Formula	Space group	Method	Theoretical band gap by G0W0 [eV]
Sr₆ScGa(BO₃)₆	R-3, no. 148	G0W0 from r2SCAN	7.86
SnMoO₄F₂	P-1, no. 2	G0W0 from r2SCAN	4.85